Br12Pb3Tl5 (P-62m, no. 189) | r2SCAN+rVV10 | nearest neighbours (Pb–Br) 2.97 Å | nearest neighbours (Tl–Br) 3.19 Å
Fe2CoRh (P4/mmm) | DFT-r2SCAN | nearest neighbours (Fe–Co) 2.54 Å | nearest neighbours (Fe–Rh) 2.54 Å
AuGa2Pd (C2/m, no. 12) | DFT-r2SCAN | nearest neighbours (Pd–Ga) 2.57 Å | nearest neighbours (Au–Ga) 2.65 Å
ClGeO4Pa (C2/m, no. 12) | DFT-r2SCAN | nearest neighbours (Ge–O) 1.73 Å | nearest neighbours (Pa–O) 2.09 Å | nearest neighbours (Pa–Cl) 2.82 Å
BaGaIn2Sn (Imm2, no. 44) | DFT-r2SCAN | nearest neighbours (In–Ga) 2.84 Å | nearest neighbours (In–Sn) 2.87 Å | nearest neighbours (In–In) 2.90 Å | nearest neighbours (Ba–Ga) 3.63 Å
ScMg5Ga6 (Immm) | DFT-r2SCAN | nearest neighbours (Sc–Ga) 2.90 Å | nearest neighbours (Mg–Ga) 2.91 Å
AuMgPd14 (Amm2, no. 38) | DFT-r2SCAN | nearest neighbours (Pd–Pd) 2.75 Å | nearest neighbours (Mg–Pd) 2.76 Å | nearest neighbours (Pd–Au) 2.77 Å
HgZn2S3 (Fdd2) | DFT-r2SCAN | nearest neighbours (Zn–S) 2.32 Å | nearest neighbours (Hg–S) 2.55 Å